cubic Ba<sub>4</sub>AgSb<sub>3</sub>O<sub>12</sub> [Im-3m, no. 229]; r²SCAN; C<sub>V</sub> at 50 K 110 J/(mol K); C<sub>V</sub> at 100 K 234 J/(mol K); C<sub>V</sub> at 200 K 360 J/(mol K); C<sub>V</sub> at 298 K 416 J/(mol K); C<sub>V</sub> at 600 K 474 J/(mol K); C<sub>V</sub> at 1000 K 490 J/(mol K)
ZnTiN2 [I-42d]; r²SCAN; C<sub>V</sub> at 50 K 9.6 J/(mol K); C<sub>V</sub> at 100 K 28.4 J/(mol K); C<sub>V</sub> at 200 K 56.0 J/(mol K); C<sub>V</sub> at 298 K 72.8 J/(mol K); C<sub>V</sub> at 600 K 91.2 J/(mol K); C<sub>V</sub> at 1000 K 96.4 J/(mol K)
BaPdAgSb2 [P4/nmm]; r2SCAN+rVV10; energy above the hull (EAH) 82 meV per atom; cohesive energy (E<sub>coh</sub>) 3.77 eV/atom; electronic density of states at the Fermi level N(E<sub>F</sub>) 0.41 per eV per atom; band value of the electronic specific heat coefficient 4.80 mJ/(mol K²); density ρ 7.73 g cm⁻³; SOC-corrected formation energy -0.680 eV/atom
orthorhombic MoN [Pnma, no. 62]; PBEsol+DMFT; γ 1.960 mJ/(mol K²)
tetragonal Ni<sub>5</sub>Ir<sub>2</sub>GaSi<sub>2</sub> [P4/mbm, no. 127]; r²SCAN; energy above the hull (EAH) 81 meV per atom; cohesive energy (E<sub>coh</sub>) 5.35 eV/atom; electronic density of states at the Fermi level N(E<sub>F</sub>) 0.70 per eV per atom; band value of the electronic specific heat coefficient 16.6 mJ/(mol K²); density ρ 11.24 g cm⁻³; SOC-corrected formation energy -0.374 eV/atom
tetragonal BaZnAm<sub>2</sub>S<sub>5</sub> [I4/mcm, no. 140]; r²SCAN; energy above the hull (EAH) 44 meV per atom; cohesive energy (E<sub>coh</sub>) 4.39 eV/atom; electronic density of states at the Fermi level N(E<sub>F</sub>) 0.62 per eV per atom; band value of the electronic specific heat coefficient 13.23 mJ/(mol K²); density ρ 6.81 g cm⁻³; SOC-corrected formation energy -1.877 eV/atom
tetragonal YMnRuP<sub>2</sub> [I-4m2, no. 119]; r²SCAN; energy above the hull (EAH) 146 meV per atom; cohesive energy (E<sub>coh</sub>) 5.09 eV/atom; electronic density of states at the Fermi level N(E<sub>F</sub>) 0.53 per eV per atom; band value of the electronic specific heat coefficient 6.25 mJ/(mol K²); density ρ 6.62 g cm⁻³
orthorhombic CaV<sub>2</sub>B<sub>6</sub> [Immm, no. 71]; r²SCAN; energy above the hull (EAH) 52 meV per atom; cohesive energy (E<sub>coh</sub>) 6.02 eV/atom; electronic density of states at the Fermi level N(E<sub>F</sub>) 0.32 per eV per atom; band value of the electronic specific heat coefficient 6.84 mJ/(mol K²); density ρ 3.95 g cm⁻³
Hf2Ir3Al [P63/mmc]; r²SCAN; energy above the hull (EAH) 87 meV per atom; cohesive energy (E<sub>coh</sub>) 7.26 eV/atom; electronic density of states at the Fermi level N(E<sub>F</sub>) 0.66 per eV per atom; band value of the electronic specific heat coefficient 9.30 mJ/(mol K²); density ρ 16.3 g cm⁻³; SOC-corrected formation energy -0.982 eV/atom
tetragonal CaMn<sub>2</sub>P<sub>2</sub> [I4/mmm, no. 139], +1% biaxial strain parallel to (001), zero out-of-plane strain; PBEsol+DMFT; γ 45.125 mJ/(mol K²)
rhombohedral Sr<sub>2</sub>Zn<sub>17</sub> [R-3m, no. 166]; r²SCAN; energy above the hull (EAH) 42 meV per atom; cohesive energy (E<sub>coh</sub>) 1.70 eV/atom; electronic density of states at the Fermi level N(E<sub>F</sub>) 0.32 per eV per atom; band value of the electronic specific heat coefficient 14.1 mJ/(mol K²); density ρ 6.81 g cm⁻³
TiPtZnAl [F-43m]; r²SCAN; energy above the hull (EAH) 80 meV per atom; cohesive energy (E<sub>coh</sub>) 4.55 eV/atom; electronic density of states at the Fermi level N(E<sub>F</sub>) 0.48 per eV per atom; band value of the electronic specific heat coefficient 4.56 mJ/(mol K²); density ρ 9.34 g cm⁻³; SOC-corrected formation energy -0.689 eV/atom
monoclinic Sc<sub>3</sub>Pd<sub>4</sub>Zn<sub>2</sub> [C2/m, no. 12]; r²SCAN; energy above the hull (EAH) 34 meV per atom; cohesive energy (E<sub>coh</sub>) 4.27 eV/atom; electronic density of states at the Fermi level N(E<sub>F</sub>) 0.46 per eV per atom; band value of the electronic specific heat coefficient 9.81 mJ/(mol K²); density ρ 7.58 g cm⁻³
orthorhombic YAsS<sub>3</sub> [Ama2, no. 40]; r2SCAN+rVV10; C<sub>V</sub> at 50 K 36.0 J/(mol K); C<sub>V</sub> at 100 K 70.5 J/(mol K); C<sub>V</sub> at 200 K 103.0 J/(mol K); C<sub>V</sub> at 298 K 113.5 J/(mol K); C<sub>V</sub> at 600 K 122.0 J/(mol K); C<sub>V</sub> at 1000 K 123.5 J/(mol K)
CaF2-type CoSi<sub>2</sub>; PBEsol; mean linear thermal expansivity at 300 K 8.071 ppm/K; Grüneisen constant γ at 300 K 1.676; molar heat capacity at constant pressure and 300 K 64.62 J/(mol K); entropy at 298.15 K 60.75 J/(mol K); vs measured: linear thermal expansion coefficient 10.14 10⁻⁶/K, heat capacity 15.62 cal/(mol K) (293 K), standard entropy 15.3 cal/(mol K) (CaF2 type, 298 K)
rhombohedral BaPt<sub>2</sub>Cu [R-3m, no. 166]; r²SCAN; energy above the hull (EAH) 102 meV per atom; cohesive energy (E<sub>coh</sub>) 4.88 eV/atom; electronic density of states at the Fermi level N(E<sub>F</sub>) 0.53 per eV per atom; band value of the electronic specific heat coefficient 5.00 mJ/(mol K²); density ρ 10.39 g cm⁻³; SOC-corrected formation energy -0.531 eV/atom
tetragonal Ti<sub>2</sub>MoNi [P4/mmm, no. 123]; PET-OMAD-S (machine-learned potential); lowest zone-centre optic mode frequency (negative when imaginary) 139.4 cm-1; mean linear thermal expansivity at 300 K 8.916 ppm/K; linear thermal expansion coefficient perpendicular to the c axis at 300 K 12.48 ppm/K; α<sub>c</sub> at 300 K 1.784 ppm/K; Grüneisen constant γ at 300 K 1.593; molar heat capacity at constant pressure and 300 K 94.00 J/(mol K)
orthorhombic RbKS [Pnma, no. 62]; r2SCAN+rVV10; C<sub>V</sub> at 50 K 35.7 J/(mol K); C<sub>V</sub> at 100 K 58.5 J/(mol K); C<sub>V</sub> at 200 K 69.9 J/(mol K); C<sub>V</sub> at 298 K 72.6 J/(mol K); C<sub>V</sub> at 600 K 74.1 J/(mol K); C<sub>V</sub> at 1000 K 74.7 J/(mol K)
MgAu3 [P63/mmc]; r²SCAN; energy above the hull (EAH) 6 meV per atom; cohesive energy (E<sub>coh</sub>) 3.40 eV/atom; electronic density of states at the Fermi level N(E<sub>F</sub>) 0.26 per eV per atom; band value of the electronic specific heat coefficient 2.48 mJ/(mol K²); density ρ 14.76 g cm⁻³; SOC-corrected formation energy -0.413 eV/atom
NiSb2 [Pa-3]; PBEsol+DMFT; γ 2.463 mJ/(mol K²)
monoclinic CrNb<sub>2</sub>S<sub>6</sub> [C2/m, no. 12]; r2SCAN+rVV10; energy above the hull (EAH) 52 meV per atom; cohesive energy (E<sub>coh</sub>) 5.05 eV/atom; electronic density of states at the Fermi level N(E<sub>F</sub>) 0.29 per eV per atom; band value of the electronic specific heat coefficient 6.21 mJ/(mol K²); density ρ 4.01 g cm⁻³
HfTi2C [Cmmm], (100) surface, 6.9 Å film; PBEsol+DMFT; γ 12.468 mJ/(mol K²)
V6AuSb [Pm-3]; r²SCAN; energy above the hull (EAH) 22 meV per atom; cohesive energy (E<sub>coh</sub>) 4.43 eV/atom; electronic density of states at the Fermi level N(E<sub>F</sub>) 0.43 per eV per atom; band value of the electronic specific heat coefficient 8.16 mJ/(mol K²); density ρ 8.56 g cm⁻³; SOC-corrected formation energy -0.194 eV/atom
Sc3PtGa3Ge2 [P-62m]; r²SCAN; energy above the hull (EAH) 0.0 meV per atom; cohesive energy (E<sub>coh</sub>) 4.62 eV/atom; electronic density of states at the Fermi level N(E<sub>F</sub>) 0.51 per eV per atom; band value of the electronic specific heat coefficient 10.80 mJ/(mol K²); density ρ 7.24 g cm⁻³; SOC-corrected formation energy -0.834 eV/atom